DFT results

In2Ga2S3Se (Cm); SevenNet-0+D3(BJ) (machine-learned potential); unit-cell volume: 395.8 Å³; number of formula units Z: 2
SrTcP (P4/nmm); r2SCAN+rVV10; conventional cell volume (Z = 2): 145.6 Å³; volume per atom: 24.27 Å³
H12N3OPSi6 (R3m); HSE06+D3; conventional cell volume (hexagonal axes): 894.3 Å³; number of atoms in the cell: 69; volume per atom: 12.96 Å³
BaZrO3 (R-3); rigid-ion Morse (force field); conventional cell volume (hexagonal axes): 505.9 Å³; number of formula units Z: 6; volume per atom: 16.86 Å³